DFT results

- Co3P2 (space group P-4m2): r²SCAN unit cell volume 56.20 Å³, number of atoms in the cell 5
- C32H20Co2N2O8 (space group C2/m): r2SCAN+rVV10 volume of the conventional unit cell 1274 Å³, number of formula units Z 2, volume per atom 9.950 Å³
- Hg3S2Se (space group P-3m1): PET-OMAD-S (machine-learned potential) volume of the conventional unit cell (6 atoms) 126.3 Å³
- B2CTe (space group I-42d): r²SCAN unit cell volume (16 atoms) 184.4 Å³
- CsRb3Pb4I12 (space group Pm): MACE-MPA-0 (machine-learned potential) cell volume V 939.3 Å³, number of formula units Z 1, volume per atom 46.96 Å³
- A15 Ti3Ir (space group Pm-3n): GGA-PBEsol unit cell volume 121.7 Å³, number of formula units Z 2, volume per atom 15.21 Å³
- (H3O)BF4 (space group P-1): r2SCAN+rVV10 unit cell volume 154.4 Å³, number of formula units Z 2
- Y2Hf2O7 (space group Ama2): HSE06 unit cell volume (44 atoms) 565.0 Å³
- EuPt4Ag (space group F-43m): r²SCAN (remark: not the ground state) unit cell volume 437.0 Å³, number of atoms in the cell 24
- ScCoSi (space group P4/nmm): GGA-PBEsol volume of the unit cell 88.50 Å³, number of atoms in the cell 6
- Mo2N (space group Pnnm): SevenNet-0 (machine-learned potential) volume of the conventional unit cell 73.11 Å³, number of atoms in the cell 6
- In8Ga8Al16O47Te (space group P1): HSE06 volume of the unit cell 960.8 Å³, number of atoms in the cell 80